r2SCAN gives NdB3O6 [C2/c] a constant-volume heat capacity (Cv, 50 K) of 18 J/(mol K), a constant-volume heat capacity (Cv, 100 K) of 54 J/(mol K), a constant-volume heat capacity (Cv, 200 K) of 105 J/(mol K), a constant-volume heat capacity (Cv, 298 K) of 141 J/(mol K), a constant-volume heat capacity (Cv, 600 K) of 202 J/(mol K) and a constant-volume heat capacity (Cv, 1000 K) of 229 J/(mol K). PBEsol+DMFT predicts that HfV2N [P4/nmm] has a Sommerfeld constant of 13.304 mJ/(mol K²).